First-principles data

Compound	Case	Method	Binding energy of the two layers [J/m²]
bismuth trisulfide	sheet, parallel bilayer, S-on-Bi stacking	PET-MAD-S 1.6+D3(BJ) (machine-learned potential)	0.321
PtSSe	sheet, parallel bilayer, Se-on-S stacking	PET-OMat-S+D3(BJ) (machine-learned potential)	0.304
BiSbSe3	sheet, two layers, parallel, Se over Sb	PBE+D4	0.325
platinum(IV) oxide	sheet, bilayer, parallel stacking, O above subsurface O	SevenNet-0+D3(BJ) (machine-learned potential)	0.371
Al2TeSe	sheet, two layers, turned 180°, Se over a hollow	PBE+D3(BJ)	0.275
Ga2SeS	sheet, 180°-twisted bilayer, S-on-Ga stacking	MACE-MPA-0+D3(BJ) (machine-learned potential)	0.298
tungsten disulphide	sheet, 2L, θ = 180°, S atop S	PET-OMat-S+D3(BJ) (machine-learned potential)	0.390
InSe	sheet, two layers, turned 180°, Se over Se	rev-vdW-DF2	0.163
TlLuPI	sheet, 180°-twisted bilayer, Tl-on-Lu stacking	rev-vdW-DF2	0.218
SnTe2	sheet, two layers, parallel, Te over Te	PBE+D3(BJ)	0.240
HfSSe	sheet, parallel bilayer, S-on-Hf stacking	DFT (LDA)	0.153
magnesium dichloride	sheet, parallel bilayer, Cl-on-Mg stacking	PBE+D3(BJ)	0.185
gallium(II) telluride	sheet, parallel bilayer, Te-on-Ga stacking	PBE+D3(BJ)	0.308
lead(II) selenide	sheet, parallel bilayer, Pb-on-Se stacking	rev-vdW-DF2	0.170
platinum(IV) selenide	sheet, parallel-stacked bilayer, Se on top of Se	DFT (LDA)	0.098
gallium(II) selenide	sheet, parallel-stacked bilayer, Se on top of Se	PBE+D3(BJ)	0.196